Computed values

Al2 Pd2 Sr1 in No. 139
functional: r2SCAN
average interband ε2 from 800 to 2500 nm: 31.9
volume-normalized absorption cross-section of a small spherical particle in water, averaged over λ = 700–1350 nm: 3.7 μm² per μm³
volume-normalized absorption cross-section of a small spherical particle in water, averaged over λ = 400–700 nm: 43.8 μm² per μm³

trinickel carbide (Ni3C) in No. 167
functional: r2SCAN
average interband ε2 from 800 to 2500 nm: 37.9
volume-normalized absorption cross-section of a small spherical particle in water, averaged over λ = 700–1350 nm: 5.8 μm² per μm³
volume-normalized absorption cross-section of a small spherical particle in water, averaged over λ = 400–700 nm: 15.9 μm² per μm³

W7 Zr1 in No. 123
functional: r2SCAN
average interband ε2 from 800 to 2500 nm: 37.6
volume-normalized absorption cross-section of a small spherical particle in water, averaged over λ = 700–1350 nm: 4.2 μm² per μm³
volume-normalized absorption cross-section of a small spherical particle in water, averaged over λ = 400–700 nm: 11.3 μm² per μm³